First-principles data

compound  symmetry  system  theory  result  experiment
KGeIO6  P312  -  DFT-r2SCAN  theoretical density 4.20 g/cm^3; energy relative to competing phases 6 meV atom⁻¹; E_coh 3.71 eV atom⁻¹  -
antiperovskite AlLa3N  No. 221  -  DFT-r2SCAN  DOS near E_F (about ±0.2 eV) 0.439 states/eV per atom  -
cubic lanthanum dihydride  -  -  DFT-r2SCAN  formation energy per atom -0.74 eV atom⁻¹  formation enthalpy -49.6 kcal/mol (dissociation pressure)
orthorhombic OsSiTa  No. 62  ion: Cu, by: interstitial, directions: 1  a learned potential (on structures that it relaxed and DFT didn't)  Cu interstitial migration barrier (MLIP) 1.55 eV  -